First-principles data

r2SCAN+rVV10 run on monoclinic Cs3Tl2InCl6 (C2/m, monoclinic) finished: energy offset between the first and second valence bands = 0.61 eV
MACE-MPA-0 (machine-learned potential) run on In3Ga3PAs5 (R3), +1% uniaxial strain along [0001] finished: cell volume per atom = 26.5 Å³ per atom
r²SCAN run on hexagonal Zr3CrAl3Ge2 (P-62m, hexagonal) finished: bulk modulus B0 = 123 GPa
r2SCAN with spin–orbit coupling run on WO3 (P63/mcm) finished: ratio of electrical conductivity to relaxation time at 900 K without doping = 0.0015 ×10¹⁸ per Ω m s
r2SCAN+rVV10 with HSE06 band edges run on GaP (110) [F-43m] deposited on Ge (110) [Fd-3m], lattice match 3 (remark: this method missed its lab check) finished: valence band offset ΔEv (positive if lower in Ge) = -1.12 eV, conduction band offset ΔEc (positive if lower in Ge) = 0.42 eV; vs measured: the interface of Ge with GaP: valence band offset 0.8 eV (Ge's edge is the higher, photoemission), conduction band offset 0.77 eV (GaP's edge is the higher, (110) face, amorphous Ge on GaP(110), photoemission)
r²SCAN run on orthorhombic Y2CoNiSi4 (Amm2, orthorhombic) finished: CIELAB lightness L* = 74, CIELAB red-green coordinate a* = -1, colour coordinate b* = 3, metric chroma C*ab = 3
r2SCAN+rVV10 run on monoclinic BaBi (C2/m, monoclinic) finished: percentage of solar radiation absorbed by an opaque slab = 64 %, VLT (10 nm film) = 38 %, hyperbolic window width = 0.02 eV, mean interband ε″ (800–2500 nm) = 5.0
r²SCAN run on rhombohedral Sr3ScIrO6 (R-3c, rhombohedral) finished: first-neighbor distance r(Ir–O) = 2.08 Å, first-neighbor distance r(Sc–O) = 2.15 Å, first-neighbor distance r(Sr–O) = 2.47 Å
r²SCAN run on defect chalcopyrite zinc gallium selenide(110) slab, outermost layer half a plane of GaSe2, subsurface Se finished: height of occupied surface states above the valence-band maximum (VBM) = 0.67 eV, direction-averaged surface stress (tensile positive) = 0.4 N/m
DD-RSH-CAM run on Y4Al2O9 (P21/c), Mg on Al's site, site 4e at 0.35 0.68 0.89 finished: transition level ε(1−/1+) measured from the VBM = 2.30 eV, transition level ε(1−/1+) measured down from the CBM = 5.40 eV
r2SCAN+rVV10 run on trigonal Cs3BaCa2I9 (P-3m1, trigonal) finished: principal component of the electric field gradient at the barium site = -3.69 ×10²¹ V/m², asymmetry parameter of the electric field gradient at Ba = 0.00, abs(CQ) for Ba = 21.1 MHz, highest Ba NQR frequency = 10.5 MHz, principal component of the electric field gradient at the calcium site = 0.053 ×10²¹ V/m², asymmetry parameter of the electric field gradient at Ca = 0.00
r2SCAN with HSE06 band edges run on orthorhombic BaSr2O3 (Immm, orthorhombic), O_{i} (remark: further charges may be stable) finished: zero-phonon transition energy for hole capture by the q = -2 defect = 2.26 eV, relaxation energy for hole capture in charge state -2 = 1.22 eV, mean phonon energy of the q → q + 1 hole-capture transition with q = -2 = 30 meV, Huang–Rhys factor (lower bound) for hole capture in the -2 charge state = 40.0, classical activation energy for non-radiative capture of a hole by the defect with charge -2 = 0.22 eV, PL band maximum ħω_max for radiative capture of a VBM hole in charge state -2 = 1.04 eV